Computed values

crystal & symmetry & functional & result \\
\hline
F-43m SiC(100) on F-43m TiPtGe(100), fit 3 & - & r2SCAN+rVV10 & work of separation per unit area 4.31 J m-2; shortest nearest-neighbor distance across the interface 1.93 Å; interfacial dipole 2.10 eV \\
Ni1 Si2 Ti2 & No. 12 & r²SCAN & absorptive part ε2 of the interband dielectric function averaged from 800 to 2500 nm 34 \\